According to PET-OMAD-S+D3(BJ) (machine-learned potential), C₂K₂MgO₆ (R3̄m, rhombohedral) has a unit cell volume (hexagonal axes) of 382.7 Å³ and a number of atoms in the cell of 33. According to PET-OMat-S (machine-learned potential), Nb2NiSi2 (P4/mbm) has a volume of the unit cell of 146.0 Å³, a number of formula units Z of 2 and a volume per atom of 14.60 Å³. According to hybrid DFT (HSE06), Cd₂HgS₂Se (Imm2, orthorhombic) has a conventional cell volume of 321.2 Å³, a number of atoms in the cell of 12 and a volume per atom of 26.77 Å³. At the PBE+D3(BJ) level, Al₂B₄N₅P (Amm2, orthorhombic) shows a cell volume V (Z = 2) of 303.3 Å³. According to Stillinger-Weber (force field), Hg₄S₂SeTe (R3m, rhombohedral) has a volume of the unit cell (hexagonal axes) of 665.5 Å³, a number of formula units Z of 3 and a volume per atom of 27.73 Å³. At the r2SCAN+U level, Na2NiF5 (C2/c) shows a volume of the unit cell of 401.9 Å³ and a number of atoms in the cell of 32. At the DFT (PBEsol) level, TaSn (P63/mmc) shows a cell volume (Z = 2) of 106.9 Å³. At the DFT (r2SCAN) level, La₃Ni₂Rh₇ (R3̄m, rhombohedral) shows a unit-cell volume (hexagonal axes, Z = 3) of 626.8 Å³. According to MACE-MPA-0 (machine-learned potential), MnFePtCo5 (Pmmm) has a unit-cell volume (8 atoms) of 96.80 Å³ and a volume per atom of 12.10 Å³. According to DFT (r2SCAN), Cs₃F₄Tl (R3m, rhombohedral) has a volume of the conventional unit cell (hexagonal axes) of 633.0 Å³ and a number of formula units Z of 3. At the r2SCAN+rVV10 level, Mo₂S₆Si (P3̄m1, trigonal) shows a cell volume V of 162.9 Å³ and a number of formula units Z of 1. According to DFT (r2SCAN), Ca2GdTaO6 (P21/c) has a unit-cell volume (Z = 2) of 265.8 Å³.